DFT results

formula; symmetry; theory; states at the Fermi level [per eV per atom]
Sc-Pt compound Sc4Pt5; P63/mcm; r2SCAN; 0.45
MnNi2Cu; P4/mmm; r2SCAN; 0.46
Sc-Zn-In compound Sc3Zn2In4; C2/m; r2SCAN; 0.48
La4PtAg2In; R-3m; r2SCAN; 0.72
YHfZr2N4 (yttrium hafnium zirconium nitride); R3m; r2SCAN; 0.29
Ag3 Ca1 O13 P3; P21/m; r2SCAN; 0.15
Sc-Al compound ScAl7; Fm-3m; r2SCAN; 0.44
Ni-Pt compound Ni4Pt5; C2/m; r2SCAN; 1.07
Fr4Ag3F10 (francium silver fluoride); I4/mmm; r2SCAN; 0.22
La-Pd-Bi compound LaPd12Bi3; P4/mmm; r2SCAN; 0.45
Hf-Pd-In compound HfPd4In3; I4/mmm; r2SCAN; 0.23
Ca3MnN4 (calcium manganese nitride); Pmn21; r2SCAN; 0.33